DFT results

At the GGA-PBEsol level, MgHg2Be2S5 (I-4m2) shows a unit-cell volume of 396.8 Å³ and a number of atoms in the cell of 20. At the r²SCAN level, Ge7As6 (C2/m) shows a unit-cell volume of 1674 Å³, a number of formula units Z of 4 and a volume per atom of 32.19 Å³. According to r²SCAN, AlNi8Si2 (R-3c) has a unit-cell volume (hexagonal axes, 132 atoms) of 1426 Å³. At the PET-OMat-S (machine-learned potential) level, ZnCd2SeTe2 (Imm2) shows a unit-cell volume (Z = 2) of 381.4 Å³. According to PET-OMat-S+D3(BJ) (machine-learned potential), AsSeBr (P2_1/m) has a unit-cell volume of 158.6 Å³ and a number of formula units Z of 2. At the r²SCAN level, TiV2Ru5B2 (P4/mbm) shows a unit-cell volume (20 atoms) of 245.8 Å³ and a volume per atom of 12.29 Å³. According to r2SCAN+rVV10, Sn2SeTe (P4/mmm) has a unit-cell volume of 117.3 Å³ and a number of atoms in the cell of 4. At the PET-OMat-S (machine-learned potential) level, Ga2FeTe4 (P-42m) shows a unit-cell volume (7 atoms) of 218.0 Å³ and a volume per atom of 31.14 Å³. According to GGA-PBEsol, Al2ZnCu3 (Imma) has a unit-cell volume of 303.0 Å³ and a number of formula units Z of 4. According to r²SCAN, AuBiO2 (C2/m) has a unit-cell volume of 290.4 Å³ and a number of formula units Z of 4. At the r²SCAN level, CaFe2O4-type Ga2CaO4 shows a unit-cell volume (28 atoms) of 287.3 Å³. At the r²SCAN level, Ir9RhW2 (P4/mmm) shows a unit-cell volume of 172.4 Å³, a number of formula units Z of 1 and a volume per atom of 14.37 Å³. At the r²SCAN level, Zn4MgSr2Si3 (P-4m2) shows a unit-cell volume of 197.3 Å³ and a number of atoms in the cell of 10. At the GGA-PBEsol level, MoS3 (Pbcn) shows a unit-cell volume (Z = 8) of 752.7 Å³. According to HSE, CaSiBr6 (R-3) has a unit-cell volume (hexagonal axes, Z = 3) of 703.6 Å³. At the r²SCAN level, CuEuLaO4 (I4mm) shows a unit-cell volume of 190.5 Å³, a number of formula units Z of 2 and a volume per atom of 13.61 Å³. At the r²SCAN level, GaNi2V (P4/mmm) shows a unit-cell volume of 47.14 Å³ and a number of atoms in the cell of 4. According to MACE-MPA-0 (machine-learned potential), SnCN2 (R-3m) has a unit-cell volume (hexagonal axes, 12 atoms) of 201.0 Å³. According to r2SCANh, Y27PN26 (Fm-3m) has a unit-cell volume (Z = 4) of 3221 Å³. At the r²SCAN level, W5MoTa2 (P-4m2) shows a unit-cell volume (8 atoms) of 130.2 Å³. At the GGA-PBEsol level, HgCd2S3 (I4/mmm) shows a unit-cell volume (12 atoms) of 240.0 Å³. According to r²SCAN, GaPtBa (P4/nmm) has a unit-cell volume of 151.7 Å³ and a number of atoms in the cell of 6. At the r2SCAN-L level, WLaO4 (Cmmm) shows a unit-cell volume (Z = 2) of 174.3 Å³ and a volume per atom of 14.53 Å³. According to HSEsol, CdMg2SeS2 (Cmc2_1) has a unit-cell volume of 578.9 Å³ and a number of atoms in the cell of 24. At the SOGGA11 level, InZrMg2 (P4/mmm) shows a unit-cell volume (4 atoms) of 90.76 Å³. According to GGA-PBEsol, NbTaNa2O6 (P4/m) has a unit-cell volume of 119.0 Å³, a number of atoms in the cell of 10 and a volume per atom of 11.90 Å³. According to r²SCAN, Ca4Si3O11H2 (Ama2) has a unit-cell volume (Z = 8) of 1933 Å³. At the SevenNet-l3i5 (machine-learned potential) level, YAgSb2 (P4/nmm) shows a unit-cell volume (Z = 2) of 198.4 Å³ and a volume per atom of 24.80 Å³. According to Stillinger-Weber (force field), Zn2SSe (Pmm2) has a unit-cell volume of 256.7 Å³, a number of formula units Z of 3 and a volume per atom of 21.39 Å³. At the SevenNet-l3i5 (machine-learned potential) level, W2TaTi (Pmmm) shows a unit-cell volume of 66.64 Å³ and a number of formula units Z of 1. According to rigid-ion Morse (force field), alpha-PbO2-type SnO2 (Pbcn) has a unit-cell volume (Z = 4) of 142.2 Å³ and a volume per atom of 11.85 Å³. According to r²SCAN, CaPdF4 (I41/a) has a unit-cell volume (24 atoms) of 312.2 Å³ and a volume per atom of 13.01 Å³.